Simulation summary

Crystal, Space group, measured, Functional, Result
C18H13BrSe, "P-1, no. 2", -, r2SCAN+rVV10 shifted to the HSE06 gap, n(0) 1.95; clamped-ion dielectric permittivity ε(∞) 3.79; index of refraction n for 589 nm light 2.04; long-wavelength birefringence 0.382; birefringence at a wavelength of 589 nm 0.465; Vd 11
Ba2AlO3F, "P4/nmm, no. 129", -, r2SCAN shifted to the HSE06 gap, n(0) 1.82; clamped-ion dielectric permittivity ε(∞) 3.31; index of refraction n for 589 nm light 1.84; long-wavelength birefringence 0.013; birefringence at a wavelength of 589 nm 0.015; Vd 51
BaRhTaO6, "P312, no. 149", -, r2SCAN shifted to the HSE06 gap, n(0) 2.71; clamped-ion dielectric permittivity ε(∞) 7.33; long-wavelength birefringence 0.948; birefringence at a wavelength of 589 nm 2.073; threshold energy for direct absorption of 1 per micrometer 1.40 eV
CuV4O11, "Cm, no. 8", -, r2SCAN shifted to the HSE06 gap, n(0) 2.38; clamped-ion dielectric permittivity ε(∞) 5.68; index of refraction n for 589 nm light 2.52; long-wavelength birefringence 0.140; birefringence at a wavelength of 589 nm 0.153; threshold energy for direct absorption of 1 per micrometer 2.83 eV
SrGaOsO5, C2/c, -, r2SCAN shifted to the HSE06 gap, n(0) 2.31; clamped-ion dielectric permittivity ε(∞) 5.35; index of refraction n for 589 nm light 2.62; long-wavelength birefringence 0.505; birefringence at a wavelength of 589 nm 0.949; threshold energy for direct absorption of 1 per micrometer 2.59 eV
Cs2Be2AsP, "Cm, no. 8", -, r2SCAN+rVV10 shifted to the HSE06 gap, n(0) 2.39; clamped-ion dielectric permittivity ε(∞) 5.72; index of refraction n for 589 nm light 2.65; long-wavelength birefringence 0.397; birefringence at a wavelength of 589 nm 0.626; threshold energy for direct absorption of 1 per micrometer 2.70 eV
MgSnSiO5, "C2/c, no. 15", -, r2SCAN shifted to the HSE06 gap, n(0) 1.73; clamped-ion dielectric permittivity ε(∞) 3.00; index of refraction n for 589 nm light 1.75; long-wavelength birefringence 0.013; birefringence at a wavelength of 589 nm 0.014; Vd 57
Rb4Pm3HoS8, R-3m, -, r2SCAN+rVV10 shifted to the HSE06 gap, n(0) 2.16; clamped-ion dielectric permittivity ε(∞) 4.67; index of refraction n for 589 nm light 2.27; long-wavelength birefringence 0.100; birefringence at a wavelength of 589 nm 0.127; Vd 14
Na4Sc3CrTe8, "R-3m, no. 166", -, r2SCAN+rVV10 shifted to the HSE06 gap, n(0) 2.95; clamped-ion dielectric permittivity ε(∞) 8.70; index of refraction n for 589 nm light 3.39; long-wavelength birefringence 0.387; birefringence at a wavelength of 589 nm 0.620; threshold energy for direct absorption of 1 per micrometer 1.13 eV
C8H10Cu2I3NO2, "P-1, no. 2", -, r2SCAN+rVV10 shifted to the HSE06 gap, n(0) 1.98; clamped-ion dielectric permittivity ε(∞) 3.93; index of refraction n for 589 nm light 1.95; long-wavelength birefringence 0.125; birefringence at a wavelength of 589 nm 0.376; threshold energy for direct absorption of 1 per micrometer 1.39 eV
RbK2CdCl5, "Immm, no. 71", -, r2SCAN+rVV10 shifted to the HSE06 gap, n(0) 1.63; clamped-ion dielectric permittivity ε(∞) 2.64; index of refraction n for 589 nm light 1.65; long-wavelength birefringence 0.016; birefringence at a wavelength of 589 nm 0.017; Vd 42
C20H18CdN8O10, P-1, -, r2SCAN+rVV10 shifted to the HSE06 gap, n(0) 1.81; clamped-ion dielectric permittivity ε(∞) 3.27; index of refraction n for 589 nm light 1.96; long-wavelength birefringence 0.569; birefringence at a wavelength of 589 nm 0.867; threshold energy for direct absorption of 1 per micrometer 2.53 eV
tetracalcium phosphate (Ca4O(PO4)2), -, "refractive index 1.656 (at 589 nm, greatest principal value)", r2SCAN shifted to the HSE06 gap, n(0) 1.67; clamped-ion dielectric permittivity ε(∞) 2.78; index of refraction n for 589 nm light 1.68; long-wavelength birefringence 0.008; birefringence at a wavelength of 589 nm 0.008; Vd 65
Rb4ICl3, "I4/mmm, no. 139", -, r2SCAN+rVV10 shifted to the HSE06 gap, n(0) 1.59; clamped-ion dielectric permittivity ε(∞) 2.52; index of refraction n for 589 nm light 1.61; long-wavelength birefringence 0.001; birefringence at a wavelength of 589 nm 0.001; Vd 39
CsAgIn2Cl8, "R-3, no. 148", -, r2SCAN+rVV10 shifted to the HSE06 gap, n(0) 1.77; clamped-ion dielectric permittivity ε(∞) 3.13; index of refraction n for 589 nm light 1.80; long-wavelength birefringence 0.023; birefringence at a wavelength of 589 nm 0.027; Vd 33
YAgCl4, "P2/m, no. 10", -, r2SCAN+rVV10 shifted to the HSE06 gap, n(0) 1.81; clamped-ion dielectric permittivity ε(∞) 3.29; index of refraction n for 589 nm light 1.85; long-wavelength birefringence 0.062; birefringence at a wavelength of 589 nm 0.070; Vd 37
Cu4ZrTe4, "I-42m, no. 121", -, r2SCAN+rVV10 shifted to the HSE06 gap, n(0) 3.13; clamped-ion dielectric permittivity ε(∞) 9.77; index of refraction n for 589 nm light 3.79; long-wavelength birefringence 0.041; birefringence at a wavelength of 589 nm 0.052; threshold energy for direct absorption of 1 per micrometer 2.21 eV
C11H16N4O5, "P21, no. 4", -, r2SCAN+rVV10 shifted to the HSE06 gap, n(0) 1.64; clamped-ion dielectric permittivity ε(∞) 2.68; index of refraction n for 589 nm light 1.66; long-wavelength birefringence 0.066; birefringence at a wavelength of 589 nm 0.071; Vd 44
Mg2VBr6, "C2/m, no. 12", -, r2SCAN+U+rVV10 shifted to the HSE06 gap, n(0) 1.85; clamped-ion dielectric permittivity ε(∞) 3.44; index of refraction n for 589 nm light 1.89; long-wavelength birefringence 0.038; birefringence at a wavelength of 589 nm 0.042; Vd 39
Ra3PbSe4, "Cmmm, no. 65", -, r2SCAN+rVV10 shifted to the HSE06 gap, n(0) 2.46; clamped-ion dielectric permittivity ε(∞) 6.04; index of refraction n for 589 nm light 2.68; long-wavelength birefringence 0.037; birefringence at a wavelength of 589 nm 0.063; Vd 7.7
CsAuBr2, "R-3m, no. 166", -, r2SCAN+rVV10 shifted to the HSE06 gap, n(0) 1.59; clamped-ion dielectric permittivity ε(∞) 2.53; index of refraction n for 589 nm light 1.62; long-wavelength birefringence 0.183; birefringence at a wavelength of 589 nm 0.201; Vd 31
Pb2PtPuO6, "C2/m, no. 12", -, r2SCAN shifted to the HSE06 gap, n(0) 2.86; clamped-ion dielectric permittivity ε(∞) 8.16; index of refraction n for 589 nm light 3.17; long-wavelength birefringence 0.101; birefringence at a wavelength of 589 nm 0.649; threshold energy for direct absorption of 1 per micrometer 1.50 eV
Hg2In2ZrCl6, C2/m, -, r2SCAN+rVV10 shifted to the HSE06 gap, n(0) 2.48; clamped-ion dielectric permittivity ε(∞) 6.13; index of refraction n for 589 nm light 3.16; long-wavelength birefringence 0.528; birefringence at a wavelength of 589 nm 1.584; threshold energy for direct absorption of 1 per micrometer 1.66 eV
SrNpIrO6, P-31c, -, r2SCAN shifted to the HSE06 gap, n(0) 2.36; clamped-ion dielectric permittivity ε(∞) 5.59; index of refraction n for 589 nm light 2.68; long-wavelength birefringence 0.459; birefringence at a wavelength of 589 nm 0.844; threshold energy for direct absorption of 1 per micrometer 1.74 eV
KYbO2, "P63/mmc, no. 194", -, r2SCAN shifted to the HSE06 gap, n(0) 1.73; clamped-ion dielectric permittivity ε(∞) 2.99; index of refraction n for 589 nm light 1.75; long-wavelength birefringence 0.073; birefringence at a wavelength of 589 nm 0.079; Vd 63
Na2RaCoV2O8, "P-3, no. 147", -, r2SCAN+U shifted to the HSE06 gap, n(0) 1.98; clamped-ion dielectric permittivity ε(∞) 3.93; index of refraction n for 589 nm light 2.04; long-wavelength birefringence 0.028; birefringence at a wavelength of 589 nm 0.027; Vd 24
VWO4, "Pna21, no. 33", -, r2SCAN+U shifted to the HSE06 gap, n(0) 3.55; clamped-ion dielectric permittivity ε(∞) 12.6; index of refraction n for 589 nm light 2.23; long-wavelength birefringence 0.382; birefringence at a wavelength of 589 nm 0.804; threshold energy for direct absorption of 1 per micrometer 0.48 eV
chalcopyrite CuAlTe2, -, refractive index 3.3 (chalcopyrite), r2SCAN+rVV10 shifted to the HSE06 gap, n(0) 2.84; clamped-ion dielectric permittivity ε(∞) 8.04; index of refraction n for 589 nm light 3.18; long-wavelength birefringence 0.011; birefringence at a wavelength of 589 nm 0.001; threshold energy for direct absorption of 1 per micrometer 2.36 eV
C13H14ClNO2S2, P21, -, r2SCAN+rVV10 shifted to the HSE06 gap, n(0) 1.76; clamped-ion dielectric permittivity ε(∞) 3.11; index of refraction n for 589 nm light 1.81; long-wavelength birefringence 0.186; birefringence at a wavelength of 589 nm 0.219; Vd 20
RbLiTlBi, "R3m, no. 160", -, r2SCAN+rVV10 shifted to the HSE06 gap, n(0) 3.48; clamped-ion dielectric permittivity ε(∞) 12.1; index of refraction n for 589 nm light 3.87; long-wavelength birefringence 0.358; birefringence at a wavelength of 589 nm 0.883; threshold energy for direct absorption of 1 per micrometer 1.14 eV
Mg14NiCrO16, "Pmmm, no. 47", -, r2SCAN+U shifted to the HSE06 gap, n(0) 1.81; clamped-ion dielectric permittivity ε(∞) 3.29; index of refraction n for 589 nm light 1.96; long-wavelength birefringence 0.226; birefringence at a wavelength of 589 nm 0.545; threshold energy for direct absorption of 1 per micrometer 2.55 eV
Na5UTe5, "C2/m, no. 12", -, r2SCAN+rVV10 shifted to the HSE06 gap, n(0) 2.68; clamped-ion dielectric permittivity ε(∞) 7.18; index of refraction n for 589 nm light 2.51; long-wavelength birefringence 0.120; birefringence at a wavelength of 589 nm 0.424; threshold energy for direct absorption of 1 per micrometer 1.14 eV